Simulation summary

orthorhombic Bi2PZr3 in Cmcm was studied in r2SCAN+SOC, where its density of electronic states g(E) within roughly 0.4 eV on either side of the Fermi level equals 0.523 states/eV per atom. Within r2SCAN with HSE06 band edges, substitutional lanthanum on the strontium site (LaSr) in monoclinic N3NbSr2 in C2/c (8f site at (0.23, 0.12, 0.42), most favorable growth conditions for the defect) is found to have a formation energy (EF = Eg/2) of -0.73 eV. Within r2SCAN+rVV10, a HfSiO4 (100) [I4_1/amd]/InP (110) [F-43m] junction is found to have a W_sep of 0.94 J m-2, a shortest distance across the interface of 2.24 Å and an interfacial dipole energy of 0.26 eV. PbFeCr2F8 in P-1 was studied in HSE06 hybrid DFT, where its calculated direct band gap equals 3.19 eV and its calculated electronic band gap Eg with SOC included equals 2.64 eV. D019 ZrNi3 in P63/mmc was studied in r2SCAN meta-GGA, where its average self-force constant of Zr equals 179 N/m and its average self-force constant of Ni equals 141 N/m. hexagonal Ca5Ir19P12 in P-62m was studied in r2SCAN meta-GGA, where its DOS at EF equals 0.34 per eV per atom. Within LMBJ, rhombohedral AsGa2O6P in R3m (remark: doubtful) is found to have a mh* (harmonic average over directions) of 5.958 mₑ. La2N2Se in C2/c was studied in HSE06 + spin-orbit coupling, where its Seebeck coefficient at zero doping and 900 K with 1/τ(E) ∝ DOS(E) equals -283 μV/K. Within r2SCAN meta-GGA, tetragonal B2Ru5Ta2Ti in P4/mbm is found to have a volume of 12.9 Å³/atom. A neutral Ca-on-Al antisite (site 2 of 3) in Ca2YAl9 in R-3m (48-atom cell, from the pure elements) was studied in HSE06 hybrid DFT (remark: doubtful: it includes the strain energy of another functional's geometry), where its ΔEf equals 1.22 eV. monoclinic LaMnO6SrTi in Pc was studied in r2SCAN+U, where its volume equals 12.1 Å³/atom. Within r2SCAN meta-GGA, the (100) surface of monoclinic PdPt3Y4 in Pm (top layer Y, then Pt and, on the other side, top layer YPt, then YPt, Y and Pd) is found to have an avg. surface energy γs of 1.26 J m-2 and a mean direction-averaged surface stress (tensile positive) of 1.6 N/m. Na4In3AlS8 in R-3m was studied in r2SCAN meta-GGA, where its Vzz(In) equals 1.75 ×10²¹ V/m², its (Vxx − Vyy)/Vzz at the In site equals 0.00, its In NQCC (absolute value) equals 32.7 MHz, its In NQR frequency ν_NQR (highest line) equals 5.45 MHz, its Vzz(Al) equals 0.182 ×10²¹ V/m² and its (Vxx − Vyy)/Vzz at the Al site equals 0.00. Within r2SCAN meta-GGA, YIn2N3 in Cmc21 is found to have a formation enthalpy of -0.63 eV/atom. Within vdW-DF-cx, In2Al4P5Sb in P3m1 (+1.5% biaxial strain in the (10-10) plane) (remark: doubtful: the gap is so narrow that the bands may be crossed or inverted) is found to have a calculated lowest direct bandgap of 0.404 eV. orthorhombic Ba2Mg2Sr in Cmmm was studied in r2SCAN meta-GGA, where its Vzz(Ba) equals 1.00 ×10²¹ V/m², its (Vxx − Vyy)/Vzz at the Ba site equals 0.33, its Ba NQCC (absolute value) equals 5.70 MHz, its Ba NQR frequency ν_NQR (highest line) equals 2.90 MHz, its Vzz(Sr) equals 1.46 ×10²¹ V/m² and its (Vxx − Vyy)/Vzz at the Sr site equals 0.42. Within r2SCAN meta-GGA, Lu2MnO2Se2 in P-4m2 is found to have a mean atomic spin moment of manganese including its induced spin density of 5 Bohr magnetons. Within HSE06 + spin-orbit coupling, the AlGaN (Al content 18.75%)–In0.1875Al0.125Ga0.6875N heterointerface on a (10−10) Al0.1875Ga0.8125N substrate is found to have a conduction band discontinuity ΔEc (positive if higher in In0.1875Al0.125Ga0.6875N) of -0.545 eV, a calculated band gap of Al0.1875Ga0.8125N of 3.62 eV and a calculated band gap of In0.1875Al0.125Ga0.6875N of 2.83 eV. Ga4GeSb2Te in I-42m was studied in r2SCAN+rVV10, where its shear modulus equals 34 GPa and its elastic modulus (E) equals 85 GPa. monoclinic MgO4V2 in C2/c was studied in r2SCAN+U, where its elastic stiffness constant C46 equals 0.1 GPa. monoclinic B2H4Li2O8 in P2_1/c (at 300 kelvin) was studied in r2SCAN+rVV10, where its phononic part of the thermal conductivity equals 3.3 W/(m K), its phonon thermal conductivity of the isotopically pure crystal equals 3.4 W/(m K), its κL at 100 nm grain size equals 2.7 W/(m K), its thermal diffusivity α (lattice only) equals 1.3 mm²/s and its heat capacity at constant volume (Cv) equals 2.55 MJ/(m³ K). Within r2SCAN+rVV10 and HSE06, monoclinic manganese bismuth selenide in C2/m is found to have a wavenumber of the most intense infrared band of 108 cm^-1, an infrared intensity IIR of the strongest IR-active phonon of 651 km/mol, a total intensity of the IR-active modes of 3016 km/mol and a highest polar longitudinal optical phonon frequency of 228 cm^-1. Within r2SCAN+rVV10, rhombohedral titanium(IV) selenide in R-3m is found to have an electron occupation of the 3d subshell per titanium atom of 2.7, a centroid of the occupied Ti 3d PDOS (EF = 0) of -3.03 eV, an electron occupation of the 4p subshell per selenium atom of 4.5 and a centroid of the occupied Se 4p PDOS (EF = 0) of -3.00 eV. Within r2SCAN + spin-orbit coupling, electrons as charge carriers in monoclinic O6P2Pd in C2/c is found to have a thermopower at 900 K for a doping level of 1e+18 cm⁻³ of -796 μV/K, a thermopower at 900 K for a doping level of 1e+19 cm⁻³ of -597 μV/K, a thermopower at 900 K for a doping level of 1e+20 cm⁻³ of -399 μV/K and a thermopower at 900 K for a doping level of 1e+21 cm⁻³ of -199 μV/K. Within r2SCAN+rVV10, orthorhombic ordered Hg0.75Cd0.25Se in Pmn2_1 (remark: may be too low, without LO-TO splitting) is found to have a largest phonon frequency in the Brillouin zone of 192 cm^-1. Within r2SCAN with HSE06 band edges, a lithium-site vacancy (VLi) in tetragonal GeLi2S4Sr in I-42m (remark: further charges may be stable) is found to have a (-/0) CTL above the VBM of 0.68 eV and a (-/0) CTL below the CBM of 2.56 eV. Within DFT (PBEsol), orthorhombic ordered Mg0.25Zn0.75O in Cmmm (-1.6% [100] uniaxial strain) (remark: without LO-TO splitting) is found to have a highest optical phonon frequency at Γ of 525 cm^-1. Within r2SCAN + spin-orbit coupling, holes in SrZr(AsO4)2 in C2/m is found to have a thermopower at 600 K for a doping level of 1e+18 cm⁻³ of 799 μV/K, a thermopower at 600 K for a doping level of 1e+19 cm⁻³ of 601 μV/K, a thermopower at 600 K for a doping level of 1e+20 cm⁻³ of 402 μV/K and a thermopower at 600 K for a doping level of 1e+21 cm⁻³ of 201 μV/K. tetragonal AgGa3Pt12 in P4/mmm was studied in r2SCAN meta-GGA, where its plasma frequency ωp equals 4.16 eV, its √⟨v_F²⟩ equals 3.21 ×10⁵ m/s, its electrical resistivity times electron MFP equals 10.3 ×10⁻¹⁶ Ω m², its lowest Drude plasma frequency equals 3.36 eV, its Drude plasma energy (maximum over directions) equals 4.50 eV and its ρλ product along the best axis equals 8.86 ×10⁻¹⁶ Ω m². trigonal GaO4Sc3 in P-3 was studied in r2SCAN meta-GGA, where its formation enthalpy equals -3.22 eV/atom. monoclinic ordered SrNiSn0.5Si1.5 in Cm (+0.75% [100] uniaxial strain) was studied in MACE-MPA-0 (machine-learned potential), where its energy difference ΔE with respect to the unstrained lattice equals 0.357 meV per atom and its uniaxial stress (tension positive) equals 0.756 GPa. Within r2SCAN meta-GGA, cubic IMoSe in F-43m is found to have an electron effective mass for density of states calculations of 1.6 mₑ, a conduction band effective density of states Nc at 300 K of 5.2e+19 per cm³, a gap to the next-higher conduction band of 0.52 eV, an effective mass (holes) of 13 mₑ, a density-of-states mass md* for holes of 18 mₑ and an effective valence band density of states (300 K) of 2e+21 per cm³.